First-principles data

[DFT (r2SCAN)] CaAuAs [P-6m2]: lowest optical phonon at the zone centre (negative if imaginary) = 31.23 cm⁻¹
[DFT (r2SCAN)] Cd2GeAs4 [Pnma]: hole mass (along c) = 0.34 m_e, hole mass (along b) = 0.46 m_e, hole mass (along a) = 1.1 m_e
[DFT (r2SCAN)] Ba2MgIn3Ge4 [P-4m2]: colour CIELAB (L*) = 77, colour CIELAB (a*) = -1, colour CIELAB (b*) = -4, colour CIELAB (C*) = 4
[DFT (r2SCAN)] Ag9Zn2Al [P4/mmm]: nearest neighbours (Ag–Ag) = 2.85 Å, nearest neighbours (Ag–Al) = 2.86 Å, nearest neighbours (Ag–Zn) = 2.86 Å
[r²SCAN with spin–orbit coupling] Ag2CdSiSe3S [Cm] (remark: The undoped crystal's own electrons and holes change the coefficient by 10 μV/K or more up to 10¹⁸ per cm³ at 900 K, and the second set's often at heavier doping and lower temperature too. Those values hang on the gap, and on giving electrons and holes the same relaxation time. r2SCAN usually makes a gap too narrow. HSE06 gives these bands a gap of 1.51 eV): undoped Seebeck coefficient (best conducting, 600 K) = -390 μV/K, undoped Seebeck coefficient (best conducting, 900 K) = -279 μV/K, undoped Seebeck coefficient (second, 600 K) = -581 μV/K, undoped Seebeck coefficient (second, 900 K) = -408 μV/K, undoped Seebeck coefficient (third, 600 K) = -766 μV/K, undoped Seebeck coefficient (third, 900 K) = -504 μV/K
[r²SCAN+rVV10] TlBiSnTe3 [P2_1/m], 119Sn Mössbauer spectrum: isomer shift against CaSnO3 or SnO2 (Sn) = 2.85 mm/s, quadrupole splitting (Sn) = 0.85 mm/s, field gradient Vzz (Sn) = -9.17 ×10²¹ V/m², field gradient's asymmetry (Sn) = 0.87
[DFT (r2SCAN)] Ca2MgWN4 [Pmn2_1], (110) surface, slab thickness = 9.5 Å: surface electron affinity = 1.23 eV
[DFT (r2SCAN)] Mg3Au8 [C2/m]: elastic constant (C46) = -1.8 GPa
[DFT (r2SCAN)] Ca2LaRh [Pnma]: field gradient Vzz (Ca) = -1.56 ×10²¹ V/m², field gradient's asymmetry (Ca) = 0.84, quadrupole coupling size (Ca) = 1.54 MHz, highest NQR line (Ca) = 0.306 MHz, field gradient Vzz (La) = 10.2 ×10²¹ V/m², field gradient's asymmetry (La) = 0.20
[DFT (r2SCAN)] ordered LiMg0.5Zn0.5N [R3m]: volume = 9.9 Å³/atom
[hybrid DFT (HSE06)] NbCo2Pb [Fm-3m], at the lattice parameters of NbCo2Sn: computed band gap = 0.00 eV
[DFT (r2SCAN)] HfMn4Ge6 [Fmm2]: density = 7.94 g/cm³